Simulation summary

Crystal, Symmetry, Method, Elastic shear modulus [GPa], E-modulus [GPa], Poisson ratio, ρ_calc [g/cc], Incompressibility K [GPa], Universal elastic anisotropy index
Ba2YAlSe5, P-1, r2SCAN+rVV10, 22.3, 56.0, 0.25, 4.97, 37.8, 0.32